First-principles data

crystal & space group & system & functional & remark & result \\
\hline
Ge2P2S6 & Pc & Br on S's site, site 2a at 0.97 0.23 0.55, in the growth that favours it most & r²SCAN+rVV10 with HSE06 band edges & - & defect formation energy ΔH$_D$,q (q = +1, E$_F$ = E$_V$) 0.04 eV; defect formation energy ΔH$_D$,q (q = -1, E$_F$ = E$_V$) 2.78 eV \\
β-BiKP₂Se₆ & - & absolute temperature 300 K & r²SCAN+rVV10 & - & cubic anharmonic force as a percentage of the harmonic force at classical thermal displacements 18; 4ph percentage of the scattering rate of heat-carrying modes 17; percentage of lattice thermal conductivity from wave-like tunnelling 33 \\
Bi2Sn2Se5 & P-3m1 & - & r²SCAN+rVV10 & - & bulk modulus 39 GPa \\
γ-selenium dioxide & - & hole transport & r²SCAN + spin-orbit coupling & - & maximum power factor divided by relaxation time at 300 K 8.1 ×10¹⁰ W/(m K² s); maximum power factor divided by relaxation time at 600 K 15 ×10¹⁰ W/(m K² s); maximum power factor divided by relaxation time at 900 K 19 ×10¹⁰ W/(m K² s) \\
MnInO(AsO4) & P21/c & - & r²SCAN+U+rVV10 & - & ΔE$_f$ -1.80 eV/atom \\
Co$_2$BaGe & P6$_3$/mmc, No. 194 & - & HISS & - & density of states within about 0.2 eV of the Fermi energy 0.220 states/eV per atom; spin polarization near E$_F$ 11.31 %; maximum spin magnetic moment on a single atom 1.953 μB \\
AuAgK$_2$S$_2$ & P-6m2, No. 187 & - & MACE-MPA-0 (machine-learned potential) & - & lowest optical-branch frequency at the BZ center (negative for an imaginary mode) 41.78 1/cm \\
Sn$_x$Cr$_{1-x}$Se$_2$ (x = 0.762) & P-3m1, No. 164 & configurationally random alloy & r²SCAN+rVV10 & - & mixing energy per atom (ΔE$_{mix}$) 24.5 meV per atom; mixing enthalpy interaction parameter 0.405 eV per shared site; net spin moment m$_s$ 0.21 μB per atom; ρ 5.91 g cm⁻³; deviation from Vegard's law, (V − V$_{Vegard}$)/V$_{Vegard}$ -1.4 % \\
Ti2OF5 & P3221 & - & r²SCAN+U & - & m$_h$ (∥ ab) 3.2 mₑ; hole mass parallel to the c-axis 40 mₑ \\
LiP (lithium monophosphide) & P2$_1$/c, No. 14 & - & HSE06 + spin-orbit coupling & - & undoped Seebeck coefficient along the second-best conducting direction at 900 K 600 μV K⁻¹; 900 K undoped thermopower along the axis of third-highest σ -482 μV K⁻¹ \\
ZnHgMg$_2$Se$_4$ & I-42m, No. 121 & - & DFT (r2SCAN) & signs depend on the cell's orientation & frequency-doubling coefficient d$_{14}$ -21.4 pm/V \\
AuAg$_2$ & I4/mmm, No. 139 & +2% biaxial strain in the (001) plane & HSEsol+SOC & - & calculated energy band gap 0.00 eV \\